Calculated properties

formula  symmetry  system  theory  result
Li2PbIrBr8 (lithium lead iridium bromide)  No. 10  -  r2SCAN+rVV10  total DOS at the Fermi energy calculated with SOC 0.43 per eV per atom
TlBa2SbO6  No. 225  biaxial ε_∥ = -4.5%, (001) plane  PBEsol+D3  calculated lowest direct bandgap 0.300 eV
SrNi2B2 (strontium nickel boride)  No. 63  -  r²SCAN  R(450 nm) 41 %; R(550 nm) 44 %; R(633 nm) 37 %; R(650 nm) 35 %
Sc0.625Y0.375AlO3  Pnma  random alloy  HSE  calculated energy gap including spin-orbit interaction 6.53 eV; calculated min. direct gap 6.73 eV; calculated band-gap bowing 1.82 eV